Calculations on Er4InSb5 in R-3m with DFT (r2SCAN) yield a conventional cell volume (hexagonal axes) of 866.1 Å³ and a number of formula units Z of 3. With DFT (r2SCAN), we obtain for La2ScNiPt2C4 in Pm a conventional cell volume of 318.2 Å³ and a number of atoms in the cell of 20. With DFT (PBEsol), we obtain for Ta2Nb5N7 in C2/m a conventional cell volume of 294.5 Å³, a number of formula units Z of 2 and a volume per atom of 10.52 Å³. With DFT (PBEsol), we obtain for La2YThN4 in R-3m a conventional cell volume (hexagonal axes) of 404.2 Å³, a number of formula units Z of 3 and a volume per atom of 16.84 Å³. Calculations on NbAl2 in I4_1/amd with DFT (r2SCAN) yield a conventional cell volume (Z = 8) of 386.2 Å³. With DFT (PBEsol), we obtain for Au4PbP10 in R3m a conventional cell volume (hexagonal axes) of 908.2 Å³ and a number of atoms in the cell of 45. With DFT (r2SCAN), we obtain for NbP (niobium phosphide) in I4_1md a conventional cell volume of 127.7 Å³ and a number of formula units Z of 4. With r2SCAN+U, we obtain for GaTiO3 in C2/m a conventional cell volume of 282.6 Å³, a number of atoms in the cell of 20 and a volume per atom of 14.13 Å³.